Computed values

| Formula | Space group | Theory | Result | measured |
|---|---|---|---|---|
| double perovskite NaLa₂RuO₆ | - | DFT-r2SCAN | electron density of states mass 4.3 m_e; effective density of conduction states at 300 K 2.3e+20 per cm³; distance to the next conduction band of its spin 0.10 eV; hole mass 5.7 m_e; hole density of states mass 5.4 m_e; effective density of valence states at 300 K 3.1e+20 per cm³ | - |
| C14H8Br2S2 | C2/c | r2SCAN+rVV10 | electron density of states mass 1.2 m_e; effective density of conduction states at 300 K 3.1e+19 per cm³; distance to the next conduction band 0.06 eV; hole mass 2.9 m_e; hole density of states mass 2.8 m_e; effective density of valence states at 300 K 1.2e+20 per cm³ | - |
| Li4Co5SnO12 | C2/m | r2SCAN+U | electron density of states mass 26 m_e; effective density of conduction states at 300 K 3.2e+21 per cm³; distance to the next conduction band of its spin 0.03 eV; hole mass 8.8 m_e; hole density of states mass 12 m_e; effective density of valence states at 300 K 1.1e+21 per cm³ | - |
| K2HgZnBr6 | R3 | r2SCAN+rVV10 | electron density of states mass 0.45 m_e; effective density of conduction states at 300 K 7.5e+18 per cm³; distance to the next conduction band 2.05 eV; hole mass 4.2 m_e; hole density of states mass 6.3 m_e; effective density of valence states at 300 K 4e+20 per cm³ | - |
| Cs₄OAt₂ | I4/mmm | r2SCAN+rVV10 | electron density of states mass 0.32 m_e; effective density of conduction states at 300 K 4.6e+18 per cm³; distance to the next conduction band 0.83 eV; hole mass 1.2 m_e; hole density of states mass 6.0 m_e; effective density of valence states at 300 K 3.7e+20 per cm³ | - |
| NiSO4 | Pnma | r2SCAN+U | electron density of states mass 12 m_e; effective density of conduction states at 300 K 1.1e+21 per cm³; distance to the next conduction band of its spin 0.00 eV; hole mass 3.4 m_e; hole density of states mass 4.5 m_e; effective density of valence states at 300 K 2.4e+20 per cm³ | - |
| C4H4N4O8 | P-1 | r2SCAN+rVV10 | electron density of states mass 13 m_e; effective density of conduction states at 300 K 1.2e+21 per cm³; distance to the next conduction band 0.00 eV; hole mass 14 m_e; hole density of states mass 14 m_e; effective density of valence states at 300 K 1.3e+21 per cm³ | - |
| Ag₂TiTeO₆ | R3 | DFT-r2SCAN | electron density of states mass 0.53 m_e; effective density of conduction states at 300 K 9.5e+18 per cm³; distance to the next conduction band 1.15 eV; hole mass 3.0 m_e; hole density of states mass 11 m_e; effective density of valence states at 300 K 9.3e+20 per cm³ | - |
| C₁₅H₆BrNO₃ | P-1 | r2SCAN+rVV10 | electron density of states mass 3.8 m_e; effective density of conduction states at 300 K 1.9e+20 per cm³; distance to the next conduction band 0.14 eV; hole mass 2.7 m_e; hole density of states mass 3.4 m_e; effective density of valence states at 300 K 1.6e+20 per cm³ | - |
| MgSc2HfN4 | P2/m | DFT-r2SCAN | electron density of states mass 0.42 m_e; effective density of conduction states at 300 K 6.8e+18 per cm³; distance to the next conduction band 2.89 eV; hole mass 0.62 m_e; hole density of states mass 0.83 m_e; effective density of valence states at 300 K 1.9e+19 per cm³ | - |
| Cu3B6O12·H2O | Fdd2 | DFT-r2SCAN | electron density of states mass 22 m_e; effective density of conduction states at 300 K 2.6e+21 per cm³; distance to the next conduction band of its spin 0.21 eV; distance to the conduction bottom of the other spin 0.01 eV; hole mass 8.4 m_e; hole density of states mass 6.1 m_e | - |
| mullite-type Bi₂Al₄O₉ | - | DFT-r2SCAN | electron density of states mass 0.64 m_e; effective density of conduction states at 300 K 1.3e+19 per cm³; distance to the next conduction band 0.86 eV; hole mass 1.9 m_e; hole density of states mass 2.9 m_e; effective density of valence states at 300 K 1.2e+20 per cm³ | - |
| Mg14NiAlO16 | Pmmm | r2SCAN+U | electron density of states mass 0.38 m_e; effective density of conduction states at 300 K 5.9e+18 per cm³; distance to the next conduction band of its spin 1.60 eV; hole mass 47 m_e; hole density of states mass 13 m_e; effective density of valence states at 300 K 1.2e+21 per cm³ | - |
| rhombohedral GeTe | - | r2SCAN+rVV10 | electron density of states mass 0.61 m_e; effective density of conduction states at 300 K 1.2e+19 per cm³; distance to the next conduction band 0.23 eV; hole mass 0.17 m_e; hole density of states mass 0.86 m_e; effective density of valence states at 300 K 2e+19 per cm³ | hole mass 0.3 m_e (2e+20 carriers per cm³, density-of-states) |
| BaCa₂GeBr₈ | P2/m | r2SCAN+rVV10 | electron density of states mass 2.3 m_e; effective density of conduction states at 300 K 8.7e+19 per cm³; distance to the next conduction band 0.24 eV; hole mass 1.4 m_e; hole density of states mass 1.6 m_e; effective density of valence states at 300 K 5e+19 per cm³ | - |
| Sr₁₀N₅BrCl₄ | R-3m | DFT-r2SCAN | electron density of states mass 1.3 m_e; effective density of conduction states at 300 K 3.8e+19 per cm³; distance to the next conduction band 0.02 eV; hole mass 14 m_e; hole density of states mass 24 m_e; effective density of valence states at 300 K 2.9e+21 per cm³ | - |